DFT results

At the r2SCAN+U level, ZnNi2F6 (space group P4_2/mnm, tetragonal) (for T = 600 K) shows a phonon thermal conductivity of 5.1 W m⁻¹ K⁻¹, a kL (no isotope scattering) of 5.1 W m⁻¹ K⁻¹, a κL at 100 nm grain size of 4.3 W m⁻¹ K⁻¹, a thermal diffusivity of the lattice of 1.5 mm²/s, a CV per unit volume of 3.51 MJ/(m³ K) and an anharmonic phonon line width in % of frequency (heat-capacity-weighted average) of 4.4.
At the DFT (r2SCAN) level, Ba3Fe2O5Te (space group P4/mmm, tetragonal) shows a magnetization M of 0.0 Bohr magnetons per atom.
At the r2SCAN+SOC level, holes in ZnGa2TeSe3 (space group P1) shows a Seebeck coefficient at 300 K and a carrier concentration of 1e+18 cm⁻³ of 434 μV K⁻¹, a Seebeck coefficient at 300 K and a carrier concentration of 1e+19 cm⁻³ of 247 μV K⁻¹, a Seebeck coefficient at 300 K and a carrier concentration of 1e+20 cm⁻³ of 107 μV K⁻¹ and a Seebeck coefficient at 300 K and a carrier concentration of 1e+21 cm⁻³ of 50 μV K⁻¹.
At the r2SCAN+rVV10 level, K3Pu3TeS8 (space group R-3m, rhombohedral) shows an electron mass m* in the basal (ab) plane of 7.1 m₀.
At the DD-RSH-CAM level, Mg on In's site in InAsS3 (space group Pnma) shows a (+1/-1) defect level above the top of the valence band of 0.92 eV and a (+1/-1) defect level below the bottom of the conduction band of 0.95 eV.
According to r2SCAN+rVV10, TlIn5Se8 (space group C2/m, monoclinic) has an average Tl Bader charge of 0.65 e, an average In Bader charge of 1.20 e and an average Se Bader charge of -0.83 e.
At the r2SCAN+SOC level, conduction-band electrons in CuMgInTe3 (space group Cm, monoclinic) (remark: The undoped crystal's own electrons and holes change the coefficient by 10 μV/K or more up to 10¹⁸ per cm³ at 900 K, and the second set's often at heavier doping and lower temperature too. Those values hang on the gap, and on giving electrons and holes the same relaxation time. r2SCAN usually makes a gap too narrow. HSE06 gives these bands a gap of 1.24 eV) shows a Seebeck coefficient at 600 K and a carrier concentration of 1e+18 cm⁻³ of -426 μV K⁻¹, a Seebeck coefficient at 600 K and a carrier concentration of 1e+19 cm⁻³ of -255 μV K⁻¹, a Seebeck coefficient at 600 K and a carrier concentration of 1e+20 cm⁻³ of -132 μV K⁻¹ and a Seebeck coefficient at 600 K and a carrier concentration of 1e+21 cm⁻³ of -53 μV K⁻¹.
According to DFT (r2SCAN), Pd5Cu6Au (space group Cmmm, orthorhombic) has an unscreened plasma energy of the conduction electrons of 5.85 eV, a plasmonic figure of merit −ε′/ε″ at 633 nm of 0.51, a solar absorptance αs (opaque) of 35 %, a daylight transmission at 10 nm thickness of 27 %, a spectral width of the hyperbolic regime of 0.00 eV and a mean ε2 over 800–2500 nm (interband only, no Drude term) of 28.